- Zr2Sb2S7 (Imm2, orthorhombic): r2SCAN+rVV10 splitting of the top two valence bands 0.06 eV
- Ti2Ni-type Hf2Rh: r2SCAN V/N 19.4 Å³ per atom
- Pt2Al (Cmc21, orthorhombic), at the lattice parameters of Ni2Al: PBEsol lowest zone-center optical phonon frequency (negative if imaginary) 94.54 cm^-1
- Pd5PbP (P4/mmm, tetragonal): r2SCAN plasma frequency 4.43 eV, vF,rms 5.86 ×10⁵ m/s, bulk resistivity × electron mean free path 16.1 ×10⁻¹⁶ Ω m², minimum plasma energy ħω_p 4.35 eV, maximum Drude plasma frequency 4.61 eV, ρλ product along the best axis 16.1 ×10⁻¹⁶ Ω m²
- Sc3NbN4 (Cmmm): r2SCAN ε″ (interband, 0.5 eV) 9.8, ε″ (interband, 0.75 eV) 2.0, ε″ (interband, 1 eV) 1.3, ε″ (interband, 1.25 eV) 3.9, ε″ (interband, 1.5 eV) 11, ε″ (interband, 2 eV) 2.7
- Mg3NiRh2Sn3 (P-62m), 119Sn Mössbauer spectrum: r2SCAN Sn Mössbauer isomer shift with respect to CaSnO3 or SnO2 1.85 mm/s, tin quadrupole splitting Δ -1.08 mm/s, Vzz(Sn) 12.9 ×10²¹ V/m², Sn-site field-gradient asymmetry parameter 0.23
- SrSnHgO2Cl2 (Cm): MACE-MPA-0 (machine-learned potential) bulk elastic modulus 33 GPa
- RuS2(100) [Pa-3] covered by Fe3O4(100) [Fd-3m]: r2SCAN+rVV10 (remark: this method failed a lab check: work of separation) work of separation 1.45 J m-2
- Sr2Pd4SnSb3 (P-4m2, tetragonal): r2SCAN Vzz(Sr) 1.43 ×10²¹ V/m², Sr-site field-gradient asymmetry parameter 0.69, magnitude of the Sr quadrupole coupling constant 10.5 MHz, highest Sr NQR frequency 1.68 MHz, Vzz(Sn) -16.9 ×10²¹ V/m², Sn-site field-gradient asymmetry parameter 0.00
- CuPt-ordered GaAs0.5P0.5: Boltzmann equation in r2SCAN fractional contribution of intermode tunnelling to κph at T = 300 K from the phonon Boltzmann equation in r2SCAN 0.23 %, r2SCAN Boltzmann-transport lattice thermal conductivity anisotropy (highest/lowest direction) at 300 K 1.10, lowest principal lattice thermal conductivity at 300 K from the phonon Boltzmann equation with r2SCAN force constants 39.32 W m⁻¹ K⁻¹, r2SCAN Boltzmann-equation mean phonon linewidth relative to frequency at 300 K 0.56 %, average lattice thermal conductivity at 300 K from the Boltzmann transport equation with r2SCAN 42.07 W m⁻¹ K⁻¹; vs experiment: GaAs0.5P0.5 (alloy, F-43m): thermal conductivity = 0.14 W/(cm K) (polycrystal, 273 K, Te-, Se- or Si-doped, n = 2-4e18 cm-3)
- Bi4Si3O12 (I-43d): HSEsol formation energy per atom -2.11 eV per atom
- BaCo2GeO6 (P-1): r2SCAN+U formation energy per atom -1.86 eV per atom